DFT results

| formula | symmetry | case | functional | remark | result |
|---|---|---|---|---|---|
| CdTe | - | As–Cl complex (AsTe–ClTe) | hybrid DFT (HSE06) | the host may rearrange around As_Te–Cl_Te(+2); the host may rearrange around As_Te(+1) | pair binding energy (As_Te^+1 + Cl_Te^+1 → (As_Te–Cl_Te)^+2, > 0 is attractive) 0.14 eV |
| HfZrO4 | #7 | La–Y complex (LaZr–YHf), alloy in an ordered configuration | hybrid DFT (HSE06) | the host may rearrange around La_Zr–Y_Hf(+2); the host may rearrange around La_Zr(+2); the host may rearrange around Y_Hf(+1) | pair binding energy (Fermi level at the host's own trapped hole's level, > 0 is attractive) 0.72 eV |